Computed values

1. Mn3Si in Fm-3m: HSE (remark: doubtful: the run may have ended in a false, metastable or unconverged electronic or spin state) density of states N(E) averaged over approximately EF ± 0.2 eV 0.299 states/eV per atom, spin polarisation near the Fermi level -100 %, highest spin moment of any atom 1.332 Bohr magnetons; vs measured: ordered moment = 1.7 μB (DO3, for Mn, B site, neutron diffraction)
2. nickel cobalt sulfide NiCoS₂ in No. 166: SCAN density of states N(E) averaged over approximately EF ± 0.2 eV 0.572 states/eV per atom, avg. Fermi velocity vF 2.291 10⁵ m/s, spin polarisation near the Fermi level -67.52 %, highest spin moment of any atom 0.816 Bohr magnetons
3. Hf2NbAl in Cmcm, (010) surface, 14.8 Å film: GGA-PBEsol density of states N(E) averaged over approximately EF ± 0.2 eV 1.053 states/eV per atom
4. Co-Al compound CoAl₁₂ in No. 204, (001) surface, film 11.1 angstroms in thickness: HSE (remark: doubtful: the k-mesh, or the interpolation on it, may be too coarse) density of states N(E) averaged over approximately EF ± 0.2 eV 0.327 states/eV per atom
5. Ir-In compound IrIn₂ in No. 140: LDA (VWN) (remark: doubtful) density of states N(E) averaged over approximately EF ± 0.2 eV 0.543 states/eV per atom
6. CrW2 in C2/m, on the lattice of VW2: TPSS density of states N(E) averaged over approximately EF ± 0.2 eV 0.589 states/eV per atom
7. gadolinium copper germanide GdCuGe in No. 194, (112̄0) surface, film 8.4 angstroms in thickness: SOGGA density of states N(E) averaged over approximately EF ± 0.2 eV 0.408 states/eV per atom, spin polarisation near the Fermi level 23.64 %, highest spin moment of any atom 6.809 Bohr magnetons
8. tin lead silicide Sn₃PbSi₂ in No. 44, biaxially strained by +3.6% in the (100) plane: HSE density of states N(E) averaged over approximately EF ± 0.2 eV 0.104 states/eV per atom, strain-induced change in total energy 23.83 meV per atom, direction-averaged in-plane stress σip (positive for tension) 3.168 GPa